Simulation summary

At the spin-polarised G0W0 from HSE06 (with PBE+U's spin-orbit coupling added) level, cubic perovskite rubidium nickel fluoride shows an exchange splitting of the conduction band minimum from G0W0 on top of HSE06 including spin-orbit coupling of 0.00 eV, a G0W0(HSE06) quasiparticle gap including SOC of 8.85 eV and a separation between the CBM and the lowest empty d state in spin-orbit-corrected one-shot GW starting from HSE06 of 0.00 eV.